DFT results

GaS in R3m, (0001) plane strained biaxially by +3% / r2SCAN+D3(BJ) / perpendicular strain ε_⊥ along the (0001) normal -1.875 %
Ca₂AuO₂Br in R3̄m, (0001) plane strained biaxially by -1.5% / DFT-r2SCAN / perpendicular strain ε_⊥ along the (0001) normal 0.980 %
BaHfP₂O₈ in P3̄m1, (0001) plane strained biaxially by -1.5% / DFT-r2SCAN / perpendicular strain ε_⊥ along the (0001) normal 1.220 %
3R-MoTe2 in R3m, +1.5% biaxial strain in the (0001) plane / r2SCAN+rVV10 / perpendicular strain ε_⊥ along the (0001) normal -1.121 %